Calculated properties

Ca1 In6 Ni6 (Immm, orthorhombic) by r2SCAN -> electronic DOS at the Fermi energy 0.59 per eV per atom
I2 Te2 Th1 (C2/m, monoclinic) by r²SCAN+rVV10 shifted to the HSE06 gap -> theoretical E_onset − E_g 0.61 eV, photon energy hν at the 10 per micron onset of direct absorption 2.87 eV, optical absorption coefficient for vertical transitions at a wavelength of 589 nm 2.1 per μm, photovoltaic efficiency limit of a 0.5 μm film from direct optical transitions 18.7 %
Zn4P6ON12 (I-43m), N vacancy by r²SCAN with HSE06 band edges (remark: further charges may be stable) -> (+1/−1) thermodynamic transition level above the valence band edge 3.00 eV, (+1/−1) thermodynamic transition level below the conduction band edge 1.64 eV
Nb2(PO4)3 (Pbcn) by HSE06 -> theoretical E_g (one spin channel) 5.21 eV
Br3 Cl3 I1 Nb3 Se1 (P3m1, trigonal) by r²SCAN+rVV10 -> Br quadrupolar coupling constant C_Q (absolute value) 131 MHz, highest nuclear quadrupole resonance frequency of bromine 74.3 MHz, V_zz(Cl) -5.41 ×10²¹ V/m², (V_xx − V_yy)/V_zz at the Cl site 0.21, Cl quadrupolar coupling constant C_Q (absolute value) 10.7 MHz, highest nuclear quadrupole resonance frequency of chlorine 5.38 MHz
Au1 Mg1 O2 (Cmmm, orthorhombic) by HSE06 + spin-orbit coupling -> thermoelectric power of the undoped crystal at 300 K 322 μV/K, thermoelectric power of the undoped crystal at 600 K 191 μV/K, thermoelectric power of the undoped crystal at 900 K 152 μV/K
Pd2 Sn4 Sr3 (C2/m, monoclinic) by r2SCAN -> avg. Im ε_inter for λ from 800 to 2500 nm 16
Al4 Ga1 P5 (Imm2, orthorhombic), Ga-site Mg, at the defect's most favorable μ limit by r²SCAN with HSE06 band edges (remark: further charges may be stable) -> defect formation energy E^f for a mid-gap Fermi level 0.68 eV
Co1 Pd2 Se6 (C2/m, monoclinic) by r²SCAN+rVV10 -> imaginary part of the interband dielectric function at 0.5 eV 17, imaginary part of the interband dielectric function at 0.75 eV 19, imaginary part of the interband dielectric function at 1 eV 23, imaginary part of the interband dielectric function at 1.25 eV 27, imaginary part of the interband dielectric function at 1.5 eV 21, imaginary part of the interband dielectric function at 2 eV 21
Cu2 O1 (Pn-3m, cubic), Cu-site P, substituted fraction x = 1/32 by PBEsol (remark: doubtful: the moment doesn't fit the electron count, so bands are partly filled on this k-mesh) -> theoretical E_LUMO − E_HOMO 0.000 eV
Ge1 P2 (Pa-3, cubic) by PBEsol -> V/N 17 Å³ per atom
Ca1 Mg3 N4 Si1 (I4_1/a, tetragonal), vacant Si site by HSE06 -> (−3/−4) thermodynamic transition level above the valence band edge 2.47 eV, (−3/−4) thermodynamic transition level below the conduction band edge 1.23 eV